Calculated properties

- tetragonal AgGaAl5 [#123]: r2SCAN hyperbolic bandwidth 0.00 eV, ⟨ε2^inter⟩ (800–2500 nm) 57
- MgRh2Ga5 [Immm]: r2SCAN hyperbolic bandwidth 0.00 eV, ⟨ε2^inter⟩ (800–2500 nm) 38
- orthorhombic Sc4Cu3Zn [#47]: r2SCAN hyperbolic bandwidth 0.00 eV, ⟨ε2^inter⟩ (800–2500 nm) 20
- monoclinic YPdAl11 [#12]: r2SCAN hyperbolic bandwidth 0.00 eV, ⟨ε2^inter⟩ (800–2500 nm) 88
- monoclinic PdAu [#10]: r2SCAN hyperbolic bandwidth 0.00 eV, ⟨ε2^inter⟩ (800–2500 nm) 32
- orthorhombic Y6AgS4 [#63]: r2SCAN hyperbolic bandwidth 0.00 eV, ⟨ε2^inter⟩ (800–2500 nm) 29
- tetragonal Ba2CuZn7 [#115]: r2SCAN hyperbolic bandwidth 0.00 eV, ⟨ε2^inter⟩ (800–2500 nm) 39
- tetragonal Sr2Pd3Sn4Ge [#115]: r2SCAN hyperbolic bandwidth 0.00 eV, ⟨ε2^inter⟩ (800–2500 nm) 42
- rhombohedral Sr5Ga9 [#166]: r2SCAN hyperbolic bandwidth 0.00 eV, ⟨ε2^inter⟩ (800–2500 nm) 39
- tetragonal SrPdAuGa2 [#119]: r2SCAN hyperbolic bandwidth 0.00 eV, ⟨ε2^inter⟩ (800–2500 nm) 35
- Nb2CrRh [P4/mmm]: r2SCAN hyperbolic bandwidth 0.00 eV, ⟨ε2^inter⟩ (800–2500 nm) 49
- orthorhombic YGeBi [#63]: r2SCAN+rVV10 hyperbolic bandwidth 0.00 eV, ⟨ε2^inter⟩ (800–2500 nm) 32
- orthorhombic NiIr2Zn8 [#71]: r2SCAN hyperbolic bandwidth 0.00 eV, ⟨ε2^inter⟩ (800–2500 nm) 37
- orthorhombic Ni4Cu9Al11 [#65]: r2SCAN hyperbolic bandwidth 0.00 eV, ⟨ε2^inter⟩ (800–2500 nm) 40
- MgAgAl [Pnma]: r2SCAN hyperbolic bandwidth 0.00 eV, ⟨ε2^inter⟩ (800–2500 nm) 43
- tetragonal Y2Pt2Au [#127]: r2SCAN hyperbolic bandwidth 0.00 eV, ⟨ε2^inter⟩ (800–2500 nm) 39
- tetragonal Au2MnSn [#123]: r2SCAN hyperbolic bandwidth 0.00 eV, ⟨ε2^inter⟩ (800–2500 nm) 45
- tetragonal MgIn2Ga9 [#123]: r2SCAN hyperbolic bandwidth 0.00 eV, ⟨ε2^inter⟩ (800–2500 nm) 84
- MgNi2Si [P63/mmc]: r2SCAN hyperbolic bandwidth 0.00 eV, ⟨ε2^inter⟩ (800–2500 nm) 19
- orthorhombic SrZn3 [#59]: r2SCAN hyperbolic bandwidth 0.00 eV, ⟨ε2^inter⟩ (800–2500 nm) 31
- NiCuZn [Imm2]: r2SCAN hyperbolic bandwidth 0.00 eV, ⟨ε2^inter⟩ (800–2500 nm) 27
- tetragonal BaNiAuP [#129]: r2SCAN hyperbolic bandwidth 0.17 eV, ⟨ε2^inter⟩ (800–2500 nm) 22
- hexagonal Sc3NiIr2Al3 [#189]: r2SCAN hyperbolic bandwidth 0.00 eV, ⟨ε2^inter⟩ (800–2500 nm) 43
- Ca4Ag5Zn2 [P2/m]: r2SCAN hyperbolic bandwidth 0.00 eV, ⟨ε2^inter⟩ (800–2500 nm) 33